DFT results

1. tetragonal FeCo$_3$Al$_2$ (space group P4/mmm): MGGAC magnetic moment 5.28 μB/formula unit
2. triclinic Sr$_{16}$Zr$_7$SbO$_{32}$ (space group P$\bar{1}$): r2SCAN0 magnetic moment 1.00 μB/formula unit
3. orthorhombic Sc$_3$As$_2$S (space group Immm): r²SCAN magnetic moment 0.00 μB/formula unit
4. monoclinic La$_6$Au$_2$C (space group P2$_1$/c): r²SCAN magnetic moment 0.00 μB/formula unit